With DFT-PBE, we obtain for theta-CuGa2 (space group P4/mmm, no. 123) a unit-cell volume (3 atoms) of 51.83 Å³.
Calculations on cubic perovskite strontium titanium trioxide with PBE+U yield a unit-cell volume (Z = 1) of 62.38 Å³.